Nd₂O₄ [#12], temperature: 300, carriers: electrons, doping: 19 by AMSET in r²SCAN with spin-orbit coupling => μ_n at room temperature from AMSET 23 cm² V⁻¹ s⁻¹, Seebeck coefficient calculated with AMSET at room temperature and an electron concentration of 10¹⁹ cm⁻³ -324 μV K⁻¹, n-type PF_max at room temperature calculated with AMSET 16.7 μW/(cm K²)
Zn₃Ca₃Sb₄ [#220], temperature: 300, bands: hse06, carriers: electrons, doping: 19 by AMSET without the carriers' screening of phonons (r²SCAN's bands fitted to HSE06's, with spin-orbit coupling) => μ_n at room temperature from AMSET 359 cm² V⁻¹ s⁻¹, AMSET electron mobility along the second-best axis at room temperature 359 cm² V⁻¹ s⁻¹, relative contribution of polar optical phonons to electron scattering in the pure crystal at room temperature 96 %, inverse electron lifetime due to polar phonons in the impurity-free crystal at room temperature 23.4 per ps, AMSET carrier mobility at an n-type doping level of 10¹⁹ cm⁻³ and T = 300 K 300 cm² V⁻¹ s⁻¹, σ (AMSET, n_e = 10¹⁹ cm⁻³, T = 300 K) 481 S/cm